Simulation summary

HgZnTe2 in Cm, electrons; r2SCAN+SOC (remark: The undoped crystal's own electrons and holes change the coefficient by 10 μV/K or more up to 10¹⁸ per cm³ at 900 K, and the second set's often at heavier doping and lower temperature too. Those values hang on the gap, and on giving electrons and holes the same relaxation time. r2SCAN usually makes a gap too narrow. HSE06 gives these bands a gap of 0.72 eV); absolute Seebeck coefficient S(T = 900 K) at doping level N = 1e+18 cm⁻³: -176 μV K⁻¹; absolute Seebeck coefficient S(T = 900 K) at doping level N = 1e+19 cm⁻³: -124 μV K⁻¹
Ag3Zn7 in C2/m, monoclinic; r²SCAN; volume-normalised absorption cross-section of a small spherical particle in water over 400–700 nm: 9.7 μm²/μm³; volume-normalised absorption cross-section of a small spherical particle in water over 700–1350 nm: 2.3 μm²/μm³